1. Co6CuAg (Pmm2, orthorhombic): EAM (force field) unit cell volume (8 atoms) 96.58 Å³
2. CuRuO3 (Im-3): r2SCAN+U unit cell volume (40 atoms) 403.2 Å³, volume per atom 10.08 Å³
3. Al5BN6 (P3m1): DFT-r2SCAN unit cell volume 116.4 Å³, number of formula units Z 1
4. Mg2Cd (Fm-3m, cubic): PET-OMAD-S (machine-learned potential) unit cell volume 298.7 Å³, number of atoms in the cell 12
5. Sn2Nb2O5 (P-1, triclinic): r2SCAN+rVV10 unit cell volume 1174 Å³, number of atoms in the cell 72
6. NaCl-type TlI: DFT-PBE unit cell volume 361.5 Å³, number of formula units Z 4
7. Ti2V3C4 (C2/m, monoclinic): DFT-r2SCAN unit cell volume (18 atoms) 184.7 Å³
8. rutile GeO2 (P42/mnm): r2SCAN+D3(BJ)-ATM unit cell volume 55.63 Å³, number of formula units Z 2
9. Y3Ni4Ge4 (Immm, orthorhombic): DFT-r2SCAN unit cell volume (Z = 2) 366.5 Å³, volume per atom 16.66 Å³
10. HoNiSi3 (Cmmm, orthorhombic): DFT-r2SCAN unit cell volume (20 atoms) 321.0 Å³, volume per atom 16.05 Å³
11. C8H10N2 (P2_1/c, monoclinic): rVV10 unit cell volume (40 atoms) 342.5 Å³
12. FeSi-type RuGe: MACE-MPA-0 (machine-learned potential) unit cell volume 117.0 Å³, number of atoms in the cell 8, volume per atom 14.63 Å³
13. BaHgSe2 (C2/m, monoclinic): r2SCAN+rVV10 unit cell volume (8 atoms) 262.5 Å³, volume per atom 32.81 Å³
14. K3HI2 (P4/mmm, tetragonal): DFT (LDA) unit cell volume 230.0 Å³, number of atoms in the cell 6
15. TaCd8Zn7Si16P32 (I-4, tetragonal): r2SCANh unit cell volume (Z = 2) 2574 Å³
16. MnCd3Se4 (P-42m, tetragonal): DFT-PBEsol unit cell volume 215.6 Å³, number of formula units Z 1
17. NbMo4Si (Amm2): DFT-PBEsol unit cell volume (12 atoms) 181.4 Å³
18. PbSnSSe (R3m): r2SCAN+SOC unit cell volume (hexagonal axes, 24 atoms) 653.3 Å³
19. TiPtS2Se2 (P-3m1, trigonal): HSE06+D3(BJ) unit cell volume (Z = 1) 116.2 Å³
20. Br2ICl (C2/m, monoclinic): vdW-DF unit cell volume (Z = 4) 612.2 Å³
21. Y2CSb (P63/mmc): DFT-r2SCAN unit cell volume 177.1 Å³, number of atoms in the cell 8
22. PbS2 (P6_3mc, hexagonal): optB88-vdW unit cell volume (Z = 2) 145.7 Å³
23. Cs3Rb3H3Br2Cl (Cm, monoclinic): DFT-r2SCAN unit cell volume 880.0 Å³, number of atoms in the cell 24, volume per atom 36.67 Å³
24. Mg8IrPd2 (Immm, orthorhombic): DFT-r2SCAN unit cell volume 396.4 Å³, number of atoms in the cell 22, volume per atom 18.02 Å³